First-principles data

Calculations on orthorhombic Hf2GeSiO8 (Cmm2) with PET-OMat-S (machine-learned potential) yield a unit-cell volume of 257.6 Å³ and a number of formula units Z of 2.

With r²SCAN+rVV10, we obtain for orthorhombic GeOsS (Pmn21) a volume of the conventional unit cell of 95.52 Å³, a number of atoms in the cell of 6 and a volume per atom of 15.92 Å³.